DFT results

According to PBEsol+DMFT at 600 K, paramagnetic, NiSiB2O6 (C2/c) (double counting: following, bands: pbesol, kelvin: 600) has a PM-phase electronic gap within DMFT of 5.7 eV, a largest long-lived local moment of the paramagnet along a single axis from dynamical mean-field theory of 1.90 Bohr magnetons and a largest instantaneous local magnetic moment along one axis from DMFT of 1.92 Bohr magnetons.